Computed values

At the DFT (PBEsol) level, RuMo3N4 (P-6m2, #187) shows a density of 9.353 g/cm³, a mean distance to the nearest neighbour of 2.105 Å, a lattice constant a of 2.838 Å, a lattice constant c of 11.32 Å and a mean distance from the Ru site to its 6 nearest neighbours of 2.244 Å.
At the DFT (PBEsol) level, wurtzite MgTe shows a density of 3.784 g/cm³, a mean distance to the nearest neighbour of 2.786 Å, a lattice constant a of 4.559 Å, a lattice constant c of 7.407 Å and a mean distance from the Mg site to its 4 nearest neighbours of 2.787 Å. In experiments on it, the density is 3.86 g/cm³ (hexagonal) and a = 4.53, c = 7.35 Å (wurtzite).
According to r2SCAN meta-GGA, Zr3Os3Ge2B (P-62m, #189) has a density of 11.97 g/cm³, a cohesive energy of 6.88 eV/atom and a states at Fermi level of 0.38 per eV per atom.
According to DFT (PBE), MnVF6 (R-3, #148) has a density of 3.17 g/cm³.
At the r2SCAN meta-GGA level, anatase HfO2 (I41/amd) shows a density of 8.32 g/cm³ and a cohesive energy of 7.78 eV/atom. When HfO2 (phase not stated) is measured, the density is 10.108 g/cm³ (X-ray diffraction) and the cohesive energy is 7.815 eV per atom (heats of formation).
At the r2SCAN meta-GGA level, CaEuPb (Pnma) shows a density of 6.46 g/cm³, an energy above competing phases of -18 meV/atom, a cohesive energy of 3.08 eV/atom and a states at Fermi level of 0.02 per eV per atom.
At the r2SCAN meta-GGA level, CsICl (I4/mmm, #139) shows a density of 3.54 g/cm³, an energy above competing phases of -7 meV/atom and a cohesive energy of 2.60 eV/atom.
At the r2SCAN meta-GGA level, TaRuP (Pnma) shows a density of 12.42 g/cm³, a cohesive energy of 6.72 eV/atom and a states at Fermi level of 0.20 per eV per atom.
According to r²SCAN+rVV10, MnSbSe2Cl (C2/m, #12) has a density of 5.01 g/cm³, an energy above competing phases of 10 meV/atom and a cohesive energy of 3.42 eV/atom.
At the vdW-DF3-opt2 level, PdSeS (P-1) shows a density of 5.94 g/cm³ and an energy above competing phases of 38 meV/atom.
According to r2SCAN meta-GGA, Mn2CoGa (F-43m) has a density of 7.81 g/cm³, an energy above competing phases of -16 meV/atom, a cohesive energy of 3.72 eV/atom and a states at Fermi level of 0.39 per eV per atom.
At the r2SCAN meta-GGA level, BaMg(O2)2 (I41/amd) shows a density of 4.86 g/cm³, an energy above competing phases of 392 meV/atom and a cohesive energy of 4.17 eV/atom.